According to PBE, monoclinic YTaSe₄ (C2/c) has a conventional cell volume (24 atoms) of 603.3 Å³. At the HISS level, CuAuInSn2 (P3m1) shows a volume of the unit cell (5 atoms) of 112.7 Å³ and a volume per atom of 22.55 Å³. According to SevenNet-l3i5 (machine-learned potential), WMo$_2$C$_3$ (P$\bar{6}$m2) has a unit cell volume of 126.3 Å³, a number of formula units Z of 2 and a volume per atom of 10.53 Å³. According to PET-OMAD-S (machine-learned potential), HfWRuC (P$\bar{6}$m2) has a cell volume of 108.5 Å³, a number of atoms in the cell of 8 and a volume per atom of 13.56 Å³. At the PET-OMAD-S+D3(BJ) (machine-learned potential) level, orthorhombic TaMo₂ReS₈ (Pmm2) shows a unit cell volume (12 atoms) of 198.2 Å³. At the PET-MAD-S 1.6 (machine-learned potential) level, CaPbAl4S8 (P422) shows a volume of the conventional unit cell (14 atoms) of 317.3 Å³. According to r2SCAN, MgSc$_5$Nb$_6$O$_{24}$ (P$\bar{1}$) has a unit cell volume of 838.8 Å³ and a number of formula units Z of 2. At the PET-OMAD-S (machine-learned potential) level, LiCuB$_2$C$_2$ (Imm2) shows a conventional cell volume of 194.6 Å³ and a number of atoms in the cell of 24. At the r2SCAN level, Cu2HgO4 (I41/a) shows a volume of the unit cell (28 atoms) of 310.2 Å³. At the AM05 level, rock-salt YN (Fm-3m) shows a cell volume of 114.5 Å³ and a number of formula units Z of 4. At the r2SCAN0 level, strontium hexaferrite (SrM) shows a conventional cell volume of 681.0 Å³ and a number of formula units Z of 2. According to PBEsol, MgPb4S3Se2 (R3m) has a unit cell volume (hexagonal axes, 30 atoms) of 960.5 Å³. According to r2SCAN, ZnAl$_2$SnP$_4$ (I$\bar{4}$2m) has a unit cell volume (Z = 2) of 344.3 Å³. According to PET-OMat-S (machine-learned potential), In$_2$CS (P3m1) has a unit cell volume of 85.80 Å³ and a number of formula units Z of 1. At the PBEsol level, TiW (P4/mmm) shows a volume of the conventional unit cell of 31.02 Å³, a number of atoms in the cell of 2 and a volume per atom of 15.51 Å³. At the SevenNet-0 (machine-learned potential) level, TiWIrAl3 (Amm2) shows a volume of the unit cell (12 atoms) of 183.1 Å³ and a volume per atom of 15.26 Å³. At the vdW-DF3-opt1 level, Ba2ZrSnO6 (Fm-3m) shows a cell volume of 573.8 Å³ and a number of formula units Z of 4. According to r2SCAN+rVV10, BaZnSbF (P4/nmm) has a unit cell volume of 189.5 Å³ and a number of formula units Z of 2. At the SevenNet-0 (machine-learned potential) level, Hf$_3$GeO$_8$ (C2/m) shows a unit cell volume (24 atoms) of 287.4 Å³. At the r2SCAN level, Ni$_3$Co (P6$_3$/mmc) shows a unit cell volume (Z = 2) of 84.74 Å³. According to r2SCAN, Ti$_3$CrC (P4/nmm) has a unit cell volume (Z = 2) of 135.8 Å³ and a volume per atom of 13.58 Å³. According to r2SCAN+rVV10, ordered In$_{0.5}$Al$_{0.5}$Sb (I$\bar{4}$2d) has a unit cell volume (16 atoms) of 507.2 Å³. According to r2SCAN+U, Cu$_3$MgGeTc$_3$O$_{12}$ (R3) has a unit-cell volume (hexagonal axes, 60 atoms) of 613.8 Å³. According to r2SCAN, RbMgBi (P4/nmm) has a cell volume (6 atoms) of 216.0 Å³. At the r2SCAN+D3 level, 2H-SnS2 (P-3m1) shows a conventional cell volume (Z = 1) of 69.03 Å³. According to LDA, Fe$_3$Ni (Cmmm) has a unit-cell volume (8 atoms) of 82.96 Å³. At the r2SCAN level, Lu$_2$TaNbO$_8$ (P2) shows a volume of the unit cell of 142.5 Å³ and a number of formula units Z of 1. According to SevenNet-l3i5 (machine-learned potential), GaAl$_3$As$_4$ (Cc) has a unit-cell volume of 758.2 Å³ and a number of formula units Z of 4. According to WC, Cd$_2$OSe (I$\bar{4}$2d) has a cell volume V (16 atoms) of 341.6 Å³. At the r2SCAN level, forsterite (Mg2SiO4) (Pnma) shows a unit cell volume of 289.2 Å³ and a number of atoms in the cell of 28. At the MACE-MPA-0 (machine-learned potential) level, ilmenite-type cadmium metastannate shows a volume of the unit cell (hexagonal axes) of 405.8 Å³, a number of formula units Z of 6 and a volume per atom of 13.53 Å³. At the PBEsol level, RbYF$_4$ (R$\bar{3}$m) shows a cell volume V (hexagonal axes, Z = 3) of 300.5 Å³.